According to r²SCAN, La5Au2 in C2/c has an energy above hull (E_hull) of 24 meV atom⁻¹, an atomization energy per atom of 4.30 eV/atom, a DOS(E_F) of 1.03 per eV per atom, a band-structure Sommerfeld coefficient γ_band of 17.01 mJ/(mol K²), a ρ of 7.82 g/cm³ and a formation energy per atom including spin-orbit coupling of -0.541 eV/atom.
At the PET-MAD, harmonic, on a structure that the potential relaxed and DFT didn't level, CuVSi2 in P4/nmm, no. 129 shows a first phononic band gap edge ratio from a machine-learned interatomic potential (upper/lower, 1 when there is no gap) of 1, a zero-point energy from a machine-learned potential of 48.6 meV atom⁻¹ and a vibrational entropy at 298 K from a machine-learning potential of 91.6 J/(mol K).
At the PBEsol+DMFT level, CaMgNi4 in F-43m shows a Sommerfeld coefficient of 28.368 mJ/(mol K²).
At the PBEsol+DMFT level, NiPt4Co4 in I4/mmm, no. 139 shows a Sommerfeld coefficient of 147.51 mJ/(mol K²).
At the PET-OMAD-S (machine-learned potential) level, AlIn2Sc3N6 in P2/m, no. 10 shows a frequency of the lowest Γ-point optical mode (negative values denote imaginary frequencies) of 121.4 cm-1, an average linear thermal expansion coefficient at room temperature of 10.05 ×10⁻⁶ K⁻¹, a mean Gruneisen parameter ⟨γ⟩ (300 K) of 2.017, an isobaric heat capacity at room temperature of 241.9 J/(mol K) and a standard entropy at 298.15 K of 225.8 J/(mol K).
At the PET-OMAD-S (machine-learned potential) level, Cd3BeSe2Te2 in Cmm2, no. 35 shows a frequency of the lowest Γ-point optical mode (negative values denote imaginary frequencies) of 37.66 cm-1, an average linear thermal expansion coefficient at room temperature of 5.915 ×10⁻⁶ K⁻¹, a mean Gruneisen parameter ⟨γ⟩ (300 K) of 0.624, an isobaric heat capacity at room temperature of 188.24 J/(mol K) and a standard entropy at 298.15 K of 325.36 J/(mol K).
At the r²SCAN level, PaPtMnO6 in C2/c, no. 15 shows a lattice vibrational entropy at 50 K of 14.4 J/(mol K), a lattice vibrational entropy at 100 K of 45.9 J/(mol K), a lattice vibrational entropy at 200 K of 115.2 J/(mol K), a lattice vibrational entropy at 298 K of 177.3 J/(mol K), a lattice vibrational entropy at 600 K of 313.2 J/(mol K) and a lattice vibrational entropy at 1000 K of 423.0 J/(mol K).
At the r²SCAN level, InCuRh2 in Fm-3m, no. 225 shows an energy above hull (E_hull) of 54 meV atom⁻¹, an atomization energy per atom of 4.51 eV/atom, a DOS(E_F) of 0.75 per eV per atom, a band-structure Sommerfeld coefficient γ_band of 7.08 mJ/(mol K²) and a ρ of 10.89 g/cm³.
At the PBEsol+DMFT level, Ta2NiAs in P21/m (-1% biaxial strain in the (100) plane) shows a Sommerfeld coefficient of 4.700 mJ/(mol K²).
At the PET-OMat, harmonic, at constant volume, on a structure that the potential relaxed and DFT didn't level, CrMgCuTe3 in P3m1, no. 156 shows a constant-volume heat capacity C_V at 298 K (MLIP, harmonic approximation) of 144.0 J/(mol K).
According to PBEsol+DMFT, Al11Cr4 in P-1, no. 2 (pressure: 4 GPa) has a Sommerfeld coefficient of 35.02 mJ/(mol K²).
At the r2SCAN+rVV10 level, Yb2Se3 in Fddd shows an energy above hull (E_hull) of 93 meV atom⁻¹, an atomization energy per atom of 4.36 eV/atom, a DOS(E_F) of 0.72 per eV per atom, a band-structure Sommerfeld coefficient γ_band of 8.50 mJ/(mol K²), a ρ of 7.05 g/cm³ and a formation energy per atom including spin-orbit coupling of -1.878 eV/atom. Experimentally, it has a density of 7.33 g/cm³ (orthorhombic) and a formation enthalpy of -965.7 kJ/mol (298 K, direct synthesis calorimetry).
At the r2SCAN, quasi-harmonic to first order, at constant pressure, with the electrons' part, if any level, spinel Sc2ZnS4 shows a r2SCAN isobaric heat capacity at room temperature of 158.9 J/(mol K).
At the r²SCAN level, SnGa2Ir2RhY3 in Amm2, no. 38 shows an energy above hull (E_hull) of 41 meV atom⁻¹, an atomization energy per atom of 5.46 eV/atom, a DOS(E_F) of 0.55 per eV per atom, a band-structure Sommerfeld coefficient γ_band of 11.61 mJ/(mol K²), a ρ of 9.49 g/cm³ and a formation energy per atom including spin-orbit coupling of -0.893 eV/atom.
At the r²SCAN level, Zn3Li4NaF12 in Im-3, no. 204 shows an energy above hull (E_hull) of 55 meV atom⁻¹, an atomization energy per atom of 3.80 eV/atom, a DOS(E_F) of 0.75 per eV per atom, a band-structure Sommerfeld coefficient γ_band of 35.6 mJ/(mol K²) and a ρ of 3.94 g/cm³.
At the r²SCAN level, NiRhPdGa in F-43m shows an energy above hull (E_hull) of 69 meV atom⁻¹, an atomization energy per atom of 4.64 eV/atom, a DOS(E_F) of 0.97 per eV per atom, a band-structure Sommerfeld coefficient γ_band of 9.12 mJ/(mol K²) and a ρ of 10.61 g/cm³.